According to PBEsol, TiTaSi₄ [F222] has a unit-cell volume of 337.1 Å³ and a number of formula units Z of 4.
According to r²SCAN, CeCoZn₂ [Cmcm] has a unit-cell volume (16 atoms) of 265.8 Å³.
At the r2SCAN+rVV10 level, Ni₈Ru [I4/mmm] shows a unit-cell volume of 195.8 Å³ and a number of formula units Z of 2.
At the N12 level, ZrTi₂Fe₂Cu [I4mm] shows a unit-cell volume (Z = 4) of 336.5 Å³ and a volume per atom of 14.02 Å³.
At the rVV10 level, ordered In₀.₅Ga₀.₅S₀.₂₅Te₀.₇₅ [P3m1] shows a unit-cell volume of 255.3 Å³, a number of atoms in the cell of 8 and a volume per atom of 31.91 Å³.
According to PBEsol, BaGa₂Au₃ [P-3m1] has a unit-cell volume of 131.9 Å³ and a number of formula units Z of 1.
At the r2SCAN+rVV10 level, Rb2AsHCl6 [Cm] shows a unit-cell volume of 521.4 Å³ and a number of atoms in the cell of 20.
At the MACE-MPA-0 (machine-learned potential) level, Sc5AsSe5 [C2/m] shows a unit-cell volume (Z = 2) of 485.2 Å³ and a volume per atom of 22.06 Å³.